Computed values

CdZn₂Te₃ (Cc) was studied in r2SCAN+rVV10, where its volume of the unit cell (Z = 4) equals 724.3 Å³ and its volume per atom equals 30.18 Å³.
Nd2SbO2 (I4/mmm) was studied in PBE, where its volume of the unit cell (10 atoms) equals 215.6 Å³.
Within SevenNet-l3i5 (machine-learned potential), YCo₂SiSb (I4mm) is found to have a volume of the unit cell of 166.6 Å³ and a number of formula units Z of 2.
Within PBEsol, Ta₄Co₃Ni (Amm2) is found to have a volume of the unit cell (16 atoms) of 221.5 Å³.
Within SevenNet-0 (machine-learned potential), InAl₄N₂Sb₃ (R3m) (remark: doubtful: it relaxed to a cell whose proportions differ from the given one's by over 8%) is found to have a volume of the unit cell (hexagonal axes, 30 atoms) of 655.4 Å³.
Within PBEsol, CaAgCu₄ (F4̄3m) is found to have a volume of the unit cell of 351.2 Å³ and a number of formula units Z of 4.
TiWCu2 (P4mm) was studied in PBE, where its volume of the unit cell equals 57.10 Å³, its number of atoms in the cell equals 4 and its volume per atom equals 14.27 Å³.
8H hexagonal perovskite Ba₂CrTaO₆ was studied in r2SCAN+U, where its volume of the unit cell (40 atoms) equals 539.6 Å³.
In₅GaSe₆ (Cm) was studied in r2SCAN+D3(BJ), where its volume of the unit cell equals 689.3 Å³ and its number of formula units Z equals 2.
Within PBEsol, PbSiC₂ (P3m1) is found to have a volume of the unit cell (Z = 1) of 55.79 Å³.
Within PET-OMAD-S (machine-learned potential), BaCaCuAg (Amm2) is found to have a volume of the unit cell of 226.3 Å³ and a number of formula units Z of 2.
Within MACE-MPA-0 (machine-learned potential), BaSr2SnN (P4/mmm) is found to have a volume of the unit cell of 159.6 Å³ and a number of atoms in the cell of 5.
Within MS2, LaBi2O4I (P4/mmm) is found to have a volume of the unit cell of 154.5 Å³ and a number of atoms in the cell of 8.
Within r2SCAN+U, manganese monouranate (MnUO₄) (Cmmm) is found to have a volume of the unit cell (12 atoms) of 157.3 Å³.
Within r2SCAN, YNiGe₂ (Immm) is found to have a volume of the unit cell of 560.0 Å³ and a number of formula units Z of 8.
Within r2SCAN, Sn₃WO₈ (Immm) is found to have a volume of the unit cell of 289.3 Å³ and a number of formula units Z of 2.